Simulation summary

compound	symmetry	system	theory	remark	result
orthorhombic magnesium tungsten nitride Mg3WN4	Pmn21, No. 31	substitutional Nb on the W site, in the growth that favours it most	r2SCAN with HSE06 band edges	-	energy of formation for net charge 0 with the electron chemical potential at the VBM 2.24 eV; energy of formation for net charge -1 with the electron chemical potential at the VBM 3.23 eV
monoclinic NaCaSiO4H	P21, No. 4	H vacancy, in the growth that favours it most	r2SCAN with HSE06 band edges	-	energy of formation for net charge +1 with the electron chemical potential at the VBM 0.58 eV; energy of formation for net charge 0 with the electron chemical potential at the VBM 1.48 eV; energy of formation for net charge -1 with the electron chemical potential at the VBM 3.03 eV
trigonal Pd3P2S8 (palladium thiophosphate)	P-3m1, No. 164	substitutional Cl on the S site, site 2d at 1/3 2/3 0.6, in the growth that favours it most	r2SCAN+rVV10 with HSE06 band edges	further charges may be stable	energy of formation for net charge +1 with the electron chemical potential at the VBM -0.55 eV; energy of formation for net charge 0 with the electron chemical potential at the VBM 1.43 eV; energy of formation for net charge -1 with the electron chemical potential at the VBM 3.24 eV
TaI2Cl3	P-1	I vacancy, site 2i at 0.5 0.61 0.35, in equilibrium with the phases into which the crystal would decompose	r2SCAN+rVV10 with HSE06 band edges	further charges may be stable	energy of formation for net charge +1 with the electron chemical potential at the VBM -0.38 eV; energy of formation for net charge 0 with the electron chemical potential at the VBM 0.83 eV; energy of formation for net charge -1 with the electron chemical potential at the VBM 3.33 eV
Ta3N5	Cmcm	Ru on Ta's site, site 8f at 0 0.13 0.56, in equilibrium with the phases into which the crystal would decompose	r2SCAN with HSE06 band edges	-	energy of formation for net charge +2 with the electron chemical potential at the VBM 2.94 eV; energy of formation for net charge +1 with the electron chemical potential at the VBM 3.52 eV; energy of formation for net charge 0 with the electron chemical potential at the VBM 4.33 eV; energy of formation for net charge -1 with the electron chemical potential at the VBM 5.74 eV; energy of formation for net charge -2 with the electron chemical potential at the VBM 7.32 eV
cubic bismuth gallium oxide Bi3Ga5O12	Ia-3d, No. 230	substitutional Cl on the O site, in the growth that favours it most	r2SCAN with HSE06 band edges	-	energy of formation for net charge -1 with the electron chemical potential at the VBM 7.44 eV
monoclinic Bi2Te3 (bismuth telluride)	C2/m, No. 12	Bi interstitial, in the growth that favours it most	r2SCAN+rVV10 with HSE06 band edges	further charges may be stable; From another starting structure this defect rearranged the whole cell, so a lower form exists, its energies are upper limits, and its levels may be wrong	energy of formation for net charge +3 with the electron chemical potential at the VBM -0.20 eV; energy of formation for net charge +1 with the electron chemical potential at the VBM 0.68 eV; energy of formation for net charge 0 with the electron chemical potential at the VBM 1.22 eV
rhombohedral Ge4Te3Se	R3m, No. 160	substitutional Ni on the Ge site, site 9b at 0.16 0.84 0.33, in the growth that favours it most	r2SCAN+rVV10 with HSE06 band edges	-	energy of formation for net charge +1 with the electron chemical potential at the VBM 0.69 eV; energy of formation for net charge 0 with the electron chemical potential at the VBM 0.42 eV; energy of formation for net charge -1 with the electron chemical potential at the VBM 0.73 eV; energy of formation for net charge -2 with the electron chemical potential at the VBM 0.82 eV
monoclinic Sr2Si2Se5	P21/c, No. 14	Si vacancy, site 4e at 0.49 0.02 0.69, in the growth that favours it most	r2SCAN+rVV10 with HSE06 band edges	further charges may be stable	energy of formation for net charge -4 with the electron chemical potential at the VBM 9.91 eV
orthorhombic potassium copper niobium selenide KCu2NbSe4	Ama2, No. 40	Cu-on-K antisite defect, in the growth that favours it most	r2SCAN+rVV10 with HSE06 band edges	-	energy of formation for net charge 0 with the electron chemical potential at the VBM 1.13 eV; energy of formation for net charge -1 with the electron chemical potential at the VBM 3.23 eV; energy of formation for net charge -2 with the electron chemical potential at the VBM 6.06 eV
GaSb (gallium antimonide)	-	Ni interstitial defect, in the growth that favours it most	r2SCAN+rVV10 with HSE06 band edges	further charges may be stable	energy of formation for net charge +3 with the electron chemical potential at the VBM 2.71 eV; energy of formation for net charge +2 with the electron chemical potential at the VBM 2.50 eV; energy of formation for net charge +1 with the electron chemical potential at the VBM 1.95 eV; energy of formation for net charge 0 with the electron chemical potential at the VBM 1.88 eV
SrBi2O6	P-31m	interstitial H, in equilibrium with the phases into which the crystal would decompose	r2SCAN with HSE06 band edges	further charges may be stable	energy of formation for net charge +1 with the electron chemical potential at the VBM -1.96 eV
trigonal magnesium cadmium telluride MgCdTe2	P3m1, No. 156	Cd-on-Mg antisite defect, in the growth that favours it most	r2SCAN+rVV10 with HSE06 band edges	-	energy of formation for net charge 0 with the electron chemical potential at the VBM 0.01 eV
orthorhombic barium silver silicide Ba2AgSi3	Fddd, No. 70	substitutional N on the Si site, site 16f at 0.12 0.47 0.12, in the growth that favours it most	r2SCAN with HSE06 band edges	-	energy of formation for net charge +1 with the electron chemical potential at the VBM 2.18 eV; energy of formation for net charge 0 with the electron chemical potential at the VBM 2.34 eV
monoclinic lanthanum yttrium oxide LaY3O6	C2, No. 5	La-on-Y antisite defect, site 4c at 0.24 0.28 0.74, in the growth that favours it most	r2SCAN with HSE06 band edges	further charges may be stable	energy of formation for net charge 0 with the electron chemical potential at the VBM 0.07 eV; energy of formation for net charge -1 with the electron chemical potential at the VBM 4.93 eV
Na14Mg2Te9	P-3	Ca on Na's site, site 6g at 0.02 0.35 0.09, in the growth that favours it most	r2SCAN+rVV10 with HSE06 band edges	-	energy of formation for net charge +1 with the electron chemical potential at the VBM -1.38 eV; energy of formation for net charge 0 with the electron chemical potential at the VBM 1.58 eV